Calculations on TaNbO₅ [P2₁/m] with DFT-PBE yield a volume of the conventional unit cell of 196.5 Å³, a number of atoms in the cell of 14 and a volume per atom of 14.04 Å³.
Calculations on Si₃GeO₈ [Immm] with PET-OMAD-S (machine-learned potential) yield a volume of the conventional unit cell of 197.8 Å³, a number of formula units Z of 2 and a volume per atom of 8.244 Å³.
With DFT-r2SCAN, we obtain for LiYbGaF₆ [P3̄1c] a volume of the conventional unit cell of 223.9 Å³ and a number of formula units Z of 2.
Calculations on Cu₂HgI₄ [P4̄2m] with DFT-PBEsol yield a volume of the conventional unit cell of 227.3 Å³, a number of formula units Z of 1 and a volume per atom of 32.47 Å³.